Simulation summary

[r²SCAN] YZrIr2Ga4 intermetallic [Amm2]: C_abs/V of a small sphere in water (400–700 nm) = 16 μm²/μm³, C_abs/V of a small sphere in water (700–1350 nm) = 5.5 μm²/μm³
[r²SCAN] TiNb6Mo5 [Cmmm]: C_abs/V of a small sphere in water (400–700 nm) = 12 μm²/μm³, C_abs/V of a small sphere in water (700–1350 nm) = 3.9 μm²/μm³
[r²SCAN] V4CP2N [P-3m1]: C_abs/V of a small sphere in water (400–700 nm) = 13 μm²/μm³, C_abs/V of a small sphere in water (700–1350 nm) = 5.3 μm²/μm³
[r²SCAN] CeAuCd intermetallic [P-62m]: C_abs/V of a small sphere in water (400–700 nm) = 22 μm²/μm³, C_abs/V of a small sphere in water (700–1350 nm) = 5.7 μm²/μm³
[r²SCAN] LaPd2ZnAl [P4/nmm]: C_abs/V of a small sphere in water (400–700 nm) = 28 μm²/μm³, C_abs/V of a small sphere in water (700–1350 nm) = 5.1 μm²/μm³
[r²SCAN] Ti4SnPN2 [P-6m2]: C_abs/V of a small sphere in water (400–700 nm) = 15 μm²/μm³, C_abs/V of a small sphere in water (700–1350 nm) = 5.0 μm²/μm³
[r²SCAN] Sr2Ga7Sn [P-4m2]: C_abs/V of a small sphere in water (400–700 nm) = 10 μm²/μm³, C_abs/V of a small sphere in water (700–1350 nm) = 4.0 μm²/μm³
[r²SCAN] calcium rhodium platinum germanide (Ca2RhPt4Ge3) [P-4m2]: C_abs/V of a small sphere in water (400–700 nm) = 21 μm²/μm³, C_abs/V of a small sphere in water (700–1350 nm) = 5.5 μm²/μm³
[r²SCAN] SrZn7Al5 [Imm2]: C_abs/V of a small sphere in water (400–700 nm) = 7.1 μm²/μm³, C_abs/V of a small sphere in water (700–1350 nm) = 2.2 μm²/μm³
[r²SCAN] AcMg2Pt intermetallic [Cmcm]: C_abs/V of a small sphere in water (400–700 nm) = 19 μm²/μm³, C_abs/V of a small sphere in water (700–1350 nm) = 5.7 μm²/μm³
[r²SCAN] IrCu3Zn4 intermetallic [Pmma]: C_abs/V of a small sphere in water (400–700 nm) = 22 μm²/μm³, C_abs/V of a small sphere in water (700–1350 nm) = 3.5 μm²/μm³
[r²SCAN] WRh2Ir intermetallic [Amm2]: C_abs/V of a small sphere in water (400–700 nm) = 5.6 μm²/μm³, C_abs/V of a small sphere in water (700–1350 nm) = 3.0 μm²/μm³
[r²SCAN] Pd5CuAu4 intermetallic [P4/mmm]: C_abs/V of a small sphere in water (400–700 nm) = 20 μm²/μm³, C_abs/V of a small sphere in water (700–1350 nm) = 5.1 μm²/μm³
[r²SCAN] Sc5Ni2PtIn2 intermetallic [P4/mbm]: C_abs/V of a small sphere in water (400–700 nm) = 16 μm²/μm³, C_abs/V of a small sphere in water (700–1350 nm) = 5.8 μm²/μm³
[r²SCAN+rVV10] Ag3PdBr6Cl2 [C2/m]: C_abs/V of a small sphere in water (400–700 nm) = 24 μm²/μm³, C_abs/V of a small sphere in water (700–1350 nm) = 12 μm²/μm³
[r²SCAN] SrScAsH2 [Cmcm]: C_abs/V of a small sphere in water (400–700 nm) = 7.9 μm²/μm³, C_abs/V of a small sphere in water (700–1350 nm) = 2.3 μm²/μm³